Within PET-OMat-S (machine-learned potential), CuAl (#187) is found to have a unit cell volume (Z = 1) of 27.07 Å³.

Ca$_2$Zn$_2$GeSn (#187) was studied in PET-OMat-S (machine-learned potential), where its unit cell volume equals 140.2 Å³ and its number of formula units Z equals 1.

Fe$_2$CoPt$_8$ (#12) was studied in DFT-r2SCAN, where its volume of the conventional unit cell equals 320.5 Å³, its number of atoms in the cell equals 22 and its volume per atom equals 14.57 Å³.

Within DFT-r2SCAN, Rb$_2$NbF$_6$ (#164) is found to have a cell volume (Z = 1) of 151.1 Å³.